DFT results

GeTiO3 (P4mm) by vdW-DF → unit-cell volume (Z = 1) 69.23 Å³
CuAu-type InGaP₂ by DFT-r2SCAN → volume of the unit cell 91.59 Å³, number of formula units Z 1
rock-salt GeTe by MACE-MPA-0 (machine-learned potential) → volume of the unit cell 217.0 Å³, number of formula units Z 4, volume per atom 27.12 Å³
Cs₂AlH₅ (P4/mmm, No. 123) by DFT-PBEsol → volume of the conventional unit cell 150.6 Å³, number of atoms in the cell 8, volume per atom 18.83 Å³
LuCu₂Si₂ (I4/mmm, No. 139) by DFT-PBE → cell volume V 154.5 Å³, number of atoms in the cell 10, volume per atom 15.45 Å³
CdHgZnS₃ (P3m1, No. 156) by Stillinger-Weber (force field) → cell volume 138.6 Å³, number of formula units Z 1
Sb₂Se₂Te (R3m, No. 160) by rVV10 → volume of the unit cell (hexagonal axes, 15 atoms) 451.4 Å³
VAs (I4₁md, No. 109) by MS1 → volume of the conventional unit cell 117.9 Å³, number of formula units Z 4
(Se2S6)(I2) (C2/c) by r2SCAN+rVV10 → cell volume 1255 Å³, number of atoms in the cell 40
V₄C₃ (Cmmm, No. 65) by DFT-r2SCAN → volume of the unit cell 138.0 Å³, number of atoms in the cell 14, volume per atom 9.860 Å³
LiCuTa₂O₆ (R32, No. 155) by DFT-PBEsol → unit cell volume (hexagonal axes) 323.4 Å³, number of formula units Z 3, volume per atom 10.78 Å³
BaAg3In2 (Cmcm) by DFT-r2SCAN → unit cell volume 613.7 Å³, number of formula units Z 4